Calculated properties

Task: estimate the r2SCAN+U result for cubic double perovskite La₂CoFeO₆.
Answer: lanthanum electric field gradient (V_zz) 0.007 ×10²¹ V/m², La-site field-gradient asymmetry parameter 0.00, La quadrupolar coupling magnitude 0.035 MHz, highest nuclear quadrupole resonance frequency of lanthanum 0.008 MHz, cobalt electric field gradient (V_zz) -0.072 ×10²¹ V/m² and Co-site field-gradient asymmetry parameter 0.00